When beta-ruthenium tetraphosphide [P-1] (at T = 300 K) is calculated with DFT (r2SCAN), the lattice thermal conductivity is 27 W/(m K), the isotopically pure lattice thermal conductivity is 29 W/(m K), the lattice thermal conductivity in 100 nm grains is 13 W/(m K), the lattice thermal diffusivity is 13 mm²/s, the isochoric heat capacity is 2.15 MJ/(m³ K) and the heat capacity weighted anharmonic linewidth percent of frequency is 0.30.
When MoRu [Pmmn] is calculated with DFT-PBEsol, the lattice constant a is 2.692 Å, the lattice constant b is 4.433 Å, the lattice constant c is 4.820 Å, the density is 11.38 g/cm³ and the mean distance to the nearest neighbour is 2.644 Å.
We ran DFT (r2SCAN) on V2In [P4/nmm] and found that its density is 7.12 g/cm³, its energy above competing phases is 96 meV/atom, its cohesive energy is 3.87 eV/atom and its states at Fermi level is 0.57 per eV per atom.
We ran DFT (r2SCAN) on Sr2Zn2Al [C2/m] and found that its plasma frequency is 3.18 eV, its rms Fermi velocity is 4.37 ×10⁵ m/s, its resistivity times mean free path is 22.5 ×10⁻¹⁶ Ω m², its lowest plasma frequency is 2.12 eV, its highest plasma frequency is 3.98 eV and its resistivity times mean free path along best axis is 14.7 ×10⁻¹⁶ Ω m².
We ran DFT (r2SCAN) on ZnInGaO4 [R3m] and found that its mean linear thermal expansion (1000 K) is 7.9 ppm/K and its mean linear thermal expansion (1300 K) is 8.0 ppm/K.
When KNa3Nb4O12 [Im-3m] is calculated with DFT-PBEsol (remark: doubtful), the hole mass (harmonic mean over directions) is 1.558 m_e.
We ran r2SCAN+U on CrPoO2 [R-3m] and found that its site moments (Cr) is 2.59 μB.
When BaF2 (barium fluoride) [P-62m] is calculated with DFT (r2SCAN), the mean Bader charge (Ba) is 1.71 e and the mean Bader charge (F) is -0.85 e.